Simulation summary

Compound	Space group	Theory	Result
Ti2SbTe2	P63/mmc	r2SCAN+rVV10	unit cell volume 252.6 Å³; number of atoms in the cell 10
lead chloride	Fm-3m	PET-OMAD-S (machine-learned potential)	unit cell volume 332.1 Å³; number of atoms in the cell 12; volume per atom 27.68 Å³
BaSeBr	Immm	SevenNet-0 (machine-learned potential)	unit cell volume 450.1 Å³; number of atoms in the cell 12
LaPbO2Cl	I4mm	r2SCAN+rVV10	unit cell volume (Z = 2) 202.5 Å³
SnMgPb3S5	R3m	DFT (PBEsol)	unit cell volume (hexagonal axes) 709.9 Å³; number of formula units Z 3
NiAs-type MgSe	P63/mmc	DFT (PBEsol)	unit cell volume 81.15 Å³; number of formula units Z 2
Sn4SbAs2	I-42m	DFT (PBEsol)	unit cell volume (14 atoms) 413.5 Å³
Tl2TiO3	Cmcm	r2SCAN meta-GGA	unit cell volume (24 atoms) 407.8 Å³